Calculated properties

With r2SCAN+rVV10, we obtain for recoil-free γ-ray resonance absorption by iron-57 in monoclinic C12H6Br2Cu2FeN8 in C2/c a δ(Fe) relative to α-Fe of 0.24 mm/s, an electric quadrupole splitting at the iron nucleus of -0.58 mm/s, a principal EFG component Vzz at the Fe site of -3.19 ×10²¹ V/m² and a (Vxx − Vyy)/Vzz at the Fe site of 0.74.